At the a learned potential, on a structure that the potential relaxed and DFT didn't level, MgNiBi2 [Cmcm] shows a volume by a learned potential, on a structure that it relaxed and DFT didn't of 22.74 Å³ per atom, a formation energy by a learned potential, on a structure that it relaxed and DFT didn't of 0.010 eV per atom and an energy above rivals by a learned potential, on a structure that it relaxed and DFT didn't of 184 meV per atom.
At the r²SCAN+U level, Cs2KMnO4 [Cmc21] shows a density of 3.91 g/cm³ and an energy above competing phases of 40 meV/atom.
At the PBEsol level, PtAu [R-3m] shows a density of states within about 0.2 eV of the Fermi level of 0.588 states/eV per atom, a mean Fermi velocity of 6.362 10⁵ m/s, a Drude plasma energy (mean over directions) of 6.908 eV, a Drude plasma energy (in the basal plane) of 7.206 eV, a Drude plasma energy (along c) of 6.268 eV and a resistivity times mean free path, ρλ (mean over directions) of 8.089 10⁻¹⁶ Ω m².
According to PBEsol, ZrSiC2 [R3m] has a hole mass (harmonic mean over directions) of 0.785 m_e.
In the lab, Ti (hcp, P63/mmc) shows a work function of 4.33 eV. At the r2SCAN level, an omega-phase Ti(11-22) slab shows a work function of 3.84 eV.
At the PBEsol level, MgZn2O3 [I-4m2] (+4.5% uniaxial strain parallel to [001]) shows an elastic constant C13 of 116.9 GPa, an elastic constant C33 of 178.7 GPa, an elastic constant C44 of 65.49 GPa, an energy relative to the unstrained cell of 4.102 meV/atom, a uniaxial stress, positive in tension of 2.896 GPa and a Poisson's ratio (Hill average) of 0.363.
According to PBE+D3(BJ), the neutral gallium vacancy (site 2 of 3) in InGa3Al2N6 [P3m1] (36-atom cell, μi = μi(pure element)) (remark: doubtful: it includes the strain energy of another functional's geometry) has a formation energy of 7.31 eV.
At the PET-MAD-S 1.6+D3(BJ) (machine-learned potential) level, an atomically thin sheet of MoSSe [P63mc] (1-layer) shows a cleavage energy of 0.45 J/m².